DFT results

crystal	symmetry	theory	remark	result	expt.
CrNbZn4	F-43m	PBEsol+DMFT	-	γ_el 36.648 mJ/(mol K²)	-
ZrMoNi2Ge4	P4mm	PBEsol+DMFT	-	γ_el 17.232 mJ/(mol K²)	-
NaBiNiO4	Pmc21	a learned potential, quasi-harmonic to first order, at constant pressure, on a structure that the potential relaxed and DFT didn't	-	C_p at 300 K (MLIP) 143.5 J/(mol K)	-
La7GeP5	Cmcm	r²SCAN+rVV10	-	E_hull 0.0 meV per atom; cohesive energy of the solid 5.54 eV atom⁻¹; electronic DOS g(E_F) 0.24 per eV per atom; unenhanced Sommerfeld coefficient γ 7.5 mJ/(mol K²); calculated density 5.29 g/cm³	-
Mg3Sc4S8	C2/m	r2SCAN meta-GGA	-	E_hull 50 meV per atom; cohesive energy of the solid 4.94 eV atom⁻¹; electronic DOS g(E_F) 0.28 per eV per atom; unenhanced Sommerfeld coefficient γ 10.1 mJ/(mol K²); calculated density 3.00 g/cm³	-
Ag5Br7	P-1	r²SCAN+rVV10	-	E_hull 16 meV per atom; cohesive energy of the solid 2.55 eV atom⁻¹; electronic DOS g(E_F) 0.57 per eV per atom; unenhanced Sommerfeld coefficient γ 16.0 mJ/(mol K²); calculated density 6.04 g/cm³	-
Sc2TiN	Immm	PBEsol+DMFT	-	γ_el 8.772 mJ/(mol K²)	-
Ba2MgAu3Zn4	P-4m2	r2SCAN meta-GGA	-	E_hull 70 meV per atom; cohesive energy of the solid 2.65 eV atom⁻¹; electronic DOS g(E_F) 0.45 per eV per atom; unenhanced Sommerfeld coefficient γ 10.7 mJ/(mol K²); calculated density 8.30 g/cm³; E_form (SOC) -0.464 eV atom⁻¹	-
TaSbF10	P-1	r²SCAN+rVV10	-	vibrational contribution to the entropy at 50 K 40 J/(mol K); vibrational contribution to the entropy at 100 K 107 J/(mol K); vibrational contribution to the entropy at 200 K 224 J/(mol K); vibrational contribution to the entropy at 298 K 312 J/(mol K); vibrational contribution to the entropy at 600 K 496 J/(mol K); vibrational contribution to the entropy at 1000 K 643 J/(mol K)	-
Pt2Al3 with 1/12 of the Al sublattice occupied by Ga	-	r2SCAN meta-GGA	-	excess volume relative to the pure elements 0.834 %; enthalpy of formation -1.05 eV/atom; ΔE vs. competing phases 0.0027 eV/atom	-
ZrRuCoGe	P4/nmm	PBEsol+DMFT	-	γ_el 6.060 mJ/(mol K²)	-
Ba3Al10GeO20	C2/m	r2SCAN meta-GGA	-	vibrational contribution to the entropy at 50 K 34 J/(mol K); vibrational contribution to the entropy at 100 K 126 J/(mol K); vibrational contribution to the entropy at 200 K 343 J/(mol K); vibrational contribution to the entropy at 298 K 544 J/(mol K); vibrational contribution to the entropy at 600 K 1020 J/(mol K); vibrational contribution to the entropy at 1000 K 1421 J/(mol K)	-
Y2MgTe4	Fd-3m	r²SCAN+rVV10	-	constant-volume heat capacity at 50 K 79.1 J/(mol K); constant-volume heat capacity at 100 K 132.3 J/(mol K); constant-volume heat capacity at 200 K 161.7 J/(mol K); constant-volume heat capacity at 298 K 168.7 J/(mol K); constant-volume heat capacity at 600 K 172.9 J/(mol K); constant-volume heat capacity at 1000 K 174.3 J/(mol K)	-
Mg2SeS	P-4m2	r²SCAN, harmonic	-	upper edge divided by lower edge of the lowest-frequency gap in the r2SCAN phonon spectrum (set to 1 without a gap) 1.16; phonon zero-point energy computed with the r2SCAN functional 40.8 meV per atom; harmonic vibrational entropy at 298 K from r2SCAN 114.4 J/(mol K)	-
La2RhPd3Al4	P-4m2	r2SCAN meta-GGA	-	E_hull 37 meV per atom; cohesive energy of the solid 4.90 eV atom⁻¹; electronic DOS g(E_F) 0.74 per eV per atom; unenhanced Sommerfeld coefficient γ 17.4 mJ/(mol K²); calculated density 6.91 g/cm³	-
amorphous Si71Ca29 oxynitride with 66% N	-	r²SCAN+rVV10	a learned potential made the glass	S_vib(300 K) 1.64 k_B per atom; zero-point energy 97.2 meV per atom	-
Y2CoZn3	Cm	r2SCAN meta-GGA	-	E_hull 89 meV per atom; cohesive energy of the solid 3.18 eV atom⁻¹; electronic DOS g(E_F) 0.60 per eV per atom; unenhanced Sommerfeld coefficient γ 8.46 mJ/(mol K²); calculated density 6.27 g/cm³	-
Zr10CrSb5	I422	r2SCAN meta-GGA	-	E_hull 17 meV per atom; cohesive energy of the solid 5.25 eV atom⁻¹; electronic DOS g(E_F) 0.68 per eV per atom; unenhanced Sommerfeld coefficient γ 25.6 mJ/(mol K²); calculated density 7.46 g/cm³; E_form (SOC) -0.681 eV atom⁻¹	-
MoCr4Ga	F-43m	PBEsol+DMFT	-	γ_el 11.046 mJ/(mol K²)	-
CaCo2Zn9	I41/amd	r2SCAN meta-GGA	-	E_hull 53 meV per atom; cohesive energy of the solid 2.19 eV atom⁻¹; electronic DOS g(E_F) 0.42 per eV per atom; unenhanced Sommerfeld coefficient γ 11.8 mJ/(mol K²); calculated density 6.92 g/cm³	-
olivine FePO4	Pnma	r²SCAN+U	-	constant-volume heat capacity at 50 K 9.6 J/(mol K); constant-volume heat capacity at 100 K 35.4 J/(mol K); constant-volume heat capacity at 200 K 74.4 J/(mol K); constant-volume heat capacity at 298 K 97.2 J/(mol K); constant-volume heat capacity at 600 K 129.6 J/(mol K); constant-volume heat capacity at 1000 K 141.6 J/(mol K)	-
SrFeAl4	Pmma	r2SCAN meta-GGA	-	E_hull 50 meV per atom; cohesive energy of the solid 3.70 eV atom⁻¹; electronic DOS g(E_F) 0.31 per eV per atom; unenhanced Sommerfeld coefficient γ 4.32 mJ/(mol K²); calculated density 3.59 g/cm³	-
Ba5Au4	P21/c	r2SCAN meta-GGA	-	E_hull 2 meV per atom; cohesive energy of the solid 3.37 eV atom⁻¹; electronic DOS g(E_F) 0.68 per eV per atom; unenhanced Sommerfeld coefficient γ 14.49 mJ/(mol K²); calculated density 7.54 g/cm³; E_form (SOC) -0.712 eV atom⁻¹	-
Li2FeBr4	Cmmm	r²SCAN+U	-	constant-volume heat capacity at 50 K 68.6 J/(mol K); constant-volume heat capacity at 100 K 126.0 J/(mol K); constant-volume heat capacity at 200 K 158.9 J/(mol K); constant-volume heat capacity at 298 K 167.3 J/(mol K); constant-volume heat capacity at 600 K 172.9 J/(mol K); constant-volume heat capacity at 1000 K 173.6 J/(mol K)	-
V4W3Rh	Pmmm	r2SCAN meta-GGA	-	E_hull 51 meV per atom; cohesive energy of the solid 6.18 eV atom⁻¹; electronic DOS g(E_F) 0.63 per eV per atom; unenhanced Sommerfeld coefficient γ 11.92 mJ/(mol K²); calculated density 12.55 g/cm³; E_form (SOC) -0.169 eV atom⁻¹	-
V5S8	P-1	r2SCAN meta-GGA	-	E_hull 26 meV per atom; cohesive energy of the solid 4.79 eV atom⁻¹; electronic DOS g(E_F) 0.28 per eV per atom; unenhanced Sommerfeld coefficient γ 8.7 mJ/(mol K²); calculated density 3.75 g/cm³	V5S8 (C2/m): density = 3.9 g/cm³ (single crystal, F2/m setting, measured density)
YbIn2Se4	Cccm	r²SCAN+rVV10	-	vibrational contribution to the entropy at 50 K 55.3 J/(mol K); vibrational contribution to the entropy at 100 K 131.6 J/(mol K); vibrational contribution to the entropy at 200 K 235.9 J/(mol K); vibrational contribution to the entropy at 298 K 301.7 J/(mol K); vibrational contribution to the entropy at 600 K 422.1 J/(mol K); vibrational contribution to the entropy at 1000 K 510.3 J/(mol K)	-
YNiAg	Cmcm	r2SCAN meta-GGA	-	E_hull 1 meV per atom; cohesive energy of the solid 4.22 eV atom⁻¹; electronic DOS g(E_F) 0.67 per eV per atom; unenhanced Sommerfeld coefficient γ 4.74 mJ/(mol K²); calculated density 7.44 g/cm³	-
LuNiIn2	Cmcm	PBEsol+DMFT	-	γ_el 4.100 mJ/(mol K²)	-
PdGeSe	Pca21	r2SCAN meta-GGA	-	E_hull 5 meV per atom; cohesive energy of the solid 3.94 eV atom⁻¹; electronic DOS g(E_F) 0.019 per eV per atom; unenhanced Sommerfeld coefficient γ 0.15 mJ/(mol K²); calculated density 7.62 g/cm³	-
orthorhombic CuNb2O6	-	r2SCAN meta-GGA	-	vibrational contribution to the entropy at 50 K 8.1 J/(mol K); vibrational contribution to the entropy at 100 K 36.0 J/(mol K); vibrational contribution to the entropy at 200 K 105.3 J/(mol K); vibrational contribution to the entropy at 298 K 165.6 J/(mol K); vibrational contribution to the entropy at 600 K 298.8 J/(mol K); vibrational contribution to the entropy at 1000 K 407.7 J/(mol K)	-
GeTa2Te6	P1	PET-MAD, harmonic, on a structure that the potential relaxed and DFT didn't	-	MLIP ratio of the top to the bottom of the first phonon gap (1 if gapless) 1; zero-point energy from a machine-learned potential 21.3 meV per atom; S_vib (298 K, MLIP) 387.0 J/(mol K)	-